Computed values

At the PBEsol level, iron replacing germanium in LiNbO3-type ZnGeO3 (R3c, rhombohedral) (sublattice concentration 1/8) shows a substitutional energy of 2.14 eV.

According to SOGGA, bismuth replacing tin in SrSnO3 (Cmcm, orthorhombic) (sublattice concentration 1/6) (remark: doubtful: it includes the strain energy of another functional's geometry) has a substitutional energy of 2.59 eV.

At the mBEEF level, hafnium replacing ruthenium in RuAl2 (I4/mmm, tetragonal) (sublattice concentration 1/9) (remark: doubtful: it includes the strain energy of another functional's geometry) shows a substitutional energy of 3.81 eV.

At the HSE06 level, Sn substituting for Pd in pyrite-type PdN2 (Pa-3) (1 in 16) (remark: doubtful: it includes the strain energy of another functional's geometry) shows a substitutional energy of 1.67 eV.

At the PBEsol level, germanium replacing aluminum (site 1 of 2) in Ga2AlAs3 (R3, rhombohedral) (sublattice concentration 1/8) (remark: doubtful) shows a substitutional energy of 1.50 eV.

At the PET-MAD-S 1.6 (machine-learned potential) level, selenium replacing sulfur (site 3 of 6) in HfTaSnS6 (P3m1, trigonal) (sublattice concentration 1/24) (remark: doubtful: it includes the strain energy of another functional's geometry) shows a substitutional energy of 0.27 eV.

According to r2SCAN, silver replacing copper in TiCuAl (I4mm, tetragonal) (sublattice concentration 1/9) has a substitutional energy of 0.61 eV.

According to PBEsol, aluminum replacing boron in Sc2Ni6B (Fm-3m, cubic) (sublattice concentration 1/4) has a substitutional energy of 1.59 eV.